According to r2SCAN+D3(BJ), TeSe2 (#12) has a unit cell volume (6 atoms) of 169.1 Å³.
According to HSE, Au2HgSiSe4 (#121) has a cell volume of 406.8 Å³ and a number of formula units Z of 2.